Computed values

Al2GaSb3 (P3m1) | r2SCAN | conventional cell volume (6 atoms): 176.0 Å³ | volume per atom: 29.33 Å³
GaIn4As5 (Imm2) | MACE-MPA-0+D3(BJ) (machine-learned potential) | conventional cell volume (20 atoms): 551.1 Å³
Mo4TaNb3 (P4/mmm) | MACE-MPA-0 (machine-learned potential) | conventional cell volume: 135.3 Å³ | number of atoms in the cell: 8 | volume per atom: 16.92 Å³
CuTlTe (P4/nmm) | LDA (remark: doubtful: it relaxed to a cell whose proportions differ from the given one's by over 8%) | conventional cell volume (6 atoms): 138.1 Å³ | volume per atom: 23.02 Å³
SnGeO3 (R-3) | rev-vdW-DF2 | conventional cell volume (hexagonal axes, Z = 6): 470.4 Å³
NiFeO2 (C2/m) | CHGNet 0.3.0 (machine-learned potential) (remark: doubtful: it relaxed to a cell whose proportions differ from the given one's by over 8%) | conventional cell volume: 79.35 Å³ | number of formula units Z: 2
BaGeAs2O8 (C2/m) | r2SCAN | conventional cell volume: 336.7 Å³ | number of atoms in the cell: 24
Sr3SnSe (Pm-3m) | AM05 | conventional cell volume: 191.6 Å³ | number of atoms in the cell: 5
VTaCN (P4/mmm) | PBE | conventional cell volume (4 atoms): 40.32 Å³
Al2YN3 (Cmcm) | MACE-MPA-0 (machine-learned potential) | conventional cell volume: 265.4 Å³ | number of atoms in the cell: 24
bcc gold | LDA | conventional cell volume (2 atoms): 33.85 Å³
Rh3Cr (Pm-3m) | LDA | conventional cell volume (4 atoms): 51.20 Å³
InAlSc3N5 (Cmcm) | PBE | conventional cell volume (40 atoms): 452.7 Å³ | volume per atom: 11.32 Å³
PtAu2O5 (P-1) | r²SCAN+rVV10 | conventional cell volume (Z = 2): 196.2 Å³
TlNaSO4 (P31c) | r2SCAN | conventional cell volume (14 atoms): 242.8 Å³ | volume per atom: 17.34 Å³
TiHfSr2O6 (Amm2) | PBEsol | conventional cell volume (20 atoms): 259.8 Å³ | volume per atom: 12.99 Å³
ZnNd3N (Pnma) | r2SCAN | conventional cell volume (Z = 4): 482.2 Å³ | volume per atom: 24.11 Å³
Sc4GeAs3 (Pm-3m) | r2SCAN | conventional cell volume: 165.1 Å³ | number of formula units Z: 1 | volume per atom: 20.64 Å³
Ba4TeO3 (Pm-3m) | PET-MAD-S 1.6 (machine-learned potential) | conventional cell volume: 229.5 Å³ | number of atoms in the cell: 8 | volume per atom: 28.68 Å³
GaNi6Ca12 (Im-3) | r2SCAN | conventional cell volume: 1007 Å³ | number of formula units Z: 2
Hg2Pr (P6/mmm) | PBE (remark: not the ground state) | conventional cell volume: 77.28 Å³ | number of formula units Z: 1 | volume per atom: 25.76 Å³
AlVO3 (Pm-3m) | PBEsol | conventional cell volume: 46.15 Å³ | number of formula units Z: 1 | volume per atom: 9.230 Å³
BiY2O2 (I4/mmm) | MACE-MPA-0 (machine-learned potential) | conventional cell volume (Z = 2): 205.4 Å³
Sn5HfCr4O15 (Cm) | PBE+U | conventional cell volume: 654.0 Å³ | number of atoms in the cell: 50
SiO2 (Fd-3m) | PET-OMAD-S (machine-learned potential) | conventional cell volume (Z = 8): 411.3 Å³
cubic tricopper nitride | rev-vdW-DF2 | conventional cell volume (Z = 1): 56.32 Å³
ZrRu4Ge3 (Im-3m) | HSEsol | conventional cell volume: 222.0 Å³ | number of atoms in the cell: 16 | volume per atom: 13.87 Å³
SrMg2As2 (I4/mmm) | SCAN | conventional cell volume: 242.3 Å³ | number of formula units Z: 2
SnAl4GeTe2 (I-4) | r2SCAN | conventional cell volume: 455.7 Å³ | number of atoms in the cell: 16 | volume per atom: 28.48 Å³
RhCuZr4 (P4/mmm) | PBEsol | conventional cell volume (Z = 1): 112.8 Å³
Ni3S8 (R-3) | r2SCAN | conventional cell volume (hexagonal axes, Z = 3): 534.9 Å³ | volume per atom: 16.21 Å³
Ta2Nb2MoWP6 (Amm2) | r2SCAN | conventional cell volume: 369.0 Å³ | number of formula units Z: 2